Computed values

With Boltzmann equation in r²SCAN+U, we obtain for La₇Mo₇O₃₀ (No. 148) (remark: without scattering by spins) a lattice thermal conductivity anisotropy κ_max/κ_min at 300 K (r2SCAN+U, BTE) of 1.16, a lattice thermal conductivity along the least conductive direction at 300 K (BTE, r2SCAN+U) of 1.98 W m⁻¹ K⁻¹ and an isotropically averaged lattice contribution to the thermal conductivity at 300 K (DFT+U, r2SCAN functional) of 2.10 W m⁻¹ K⁻¹.
Calculations on Mg₅O₆Zn (No. 12) with Boltzmann equation in r²SCAN+U yield a lattice thermal conductivity anisotropy κ_max/κ_min at 300 K (r2SCAN+U, BTE) of 1.11, a lattice thermal conductivity along the least conductive direction at 300 K (BTE, r2SCAN+U) of 17.41 W m⁻¹ K⁻¹, an average phonon linewidth-to-frequency ratio at 300 K from the Boltzmann transport equation with r2SCAN+U of 1.20 % and an isotropically averaged lattice contribution to the thermal conductivity at 300 K (DFT+U, r2SCAN functional) of 18.16 W m⁻¹ K⁻¹.
With Boltzmann equation in r²SCAN+U, we obtain for MoO₆Y₃ (No. 148) (remark: without scattering by spins) a lattice thermal conductivity anisotropy κ_max/κ_min at 300 K (r2SCAN+U, BTE) of 1.18, a lattice thermal conductivity along the least conductive direction at 300 K (BTE, r2SCAN+U) of 13.85 W m⁻¹ K⁻¹ and an isotropically averaged lattice contribution to the thermal conductivity at 300 K (DFT+U, r2SCAN functional) of 15.5 W m⁻¹ K⁻¹.
Calculations on FeVMoO7 (P-1) with Boltzmann equation in r²SCAN+U (remark: without scattering by spins) yield a lattice thermal conductivity anisotropy κ_max/κ_min at 300 K (r2SCAN+U, BTE) of 1.72, a lattice thermal conductivity along the least conductive direction at 300 K (BTE, r2SCAN+U) of 1.16 W m⁻¹ K⁻¹, an average lattice thermal conductivity at 300 K from the Boltzmann transport equation with r2SCAN+U of 1.52 W m⁻¹ K⁻¹ and a κl,avg at T = 300 K and grain size d = 50 nm from r²SCAN+U of 1.4 W m⁻¹ K⁻¹.
With Boltzmann equation in r²SCAN+U, we obtain for Cr₃O₈Zn₃ (No. 166) (remark: without scattering by electrons or spins) a lattice thermal conductivity anisotropy κ_max/κ_min at 300 K (r2SCAN+U, BTE) of 1.34, a lattice thermal conductivity along the least conductive direction at 300 K (BTE, r2SCAN+U) of 13.31 W m⁻¹ K⁻¹, an average lattice thermal conductivity at 300 K from the Boltzmann transport equation with r2SCAN+U of 16.33 W m⁻¹ K⁻¹ and a κl,avg at T = 300 K and grain size d = 50 nm from r²SCAN+U of 6.5 W m⁻¹ K⁻¹.
With Boltzmann equation in r²SCAN+U, we obtain for Mg₃O₄V (No. 13) (remark: without scattering by spins) a lattice thermal conductivity anisotropy κ_max/κ_min at 300 K (r2SCAN+U, BTE) of 1.34, a lattice thermal conductivity κl along the lowest-conductivity direction, calculated with r²SCAN+U at 300 K of 19.6 W m⁻¹ K⁻¹ and an average lattice thermal conductivity at 300 K from the Boltzmann transport equation with r2SCAN+U of 23.22 W m⁻¹ K⁻¹.
Calculations on spinel Fe₂MgO₄ with Boltzmann equation in r²SCAN+U (remark: without scattering by spins) yield a lattice thermal conductivity anisotropy κ_max/κ_min at 300 K (r2SCAN+U, BTE) of 1.00, a lattice thermal conductivity along the least conductive direction at 300 K (BTE, r2SCAN+U) of 21.69 W m⁻¹ K⁻¹ and an isotropically averaged lattice contribution to the thermal conductivity at 300 K (DFT+U, r2SCAN functional) of 21.7 W m⁻¹ K⁻¹.